DFT results

[PET-OMat-S (machine-learned potential)] tetragonal ZrAgGe in I4/mmm, tetragonal: volume of the unit cell = 225.0 Å³, number of atoms in the cell = 12, volume per atom = 18.75 Å³
[DFT-r2SCAN] tetragonal Sr2Pt3LiBi4 in P-4m2, tetragonal: volume of the unit cell = 258.0 Å³, number of atoms in the cell = 10, volume per atom = 25.80 Å³
[DFT-HSE06] cubic BaSrSn in F-43m, cubic: volume of the unit cell = 559.4 Å³, number of formula units Z = 4
[DFT-r2SCAN] tetragonal La3BiMgO4 in I4mm, tetragonal: volume of the unit cell (Z = 2) = 336.1 Å³, volume per atom = 18.67 Å³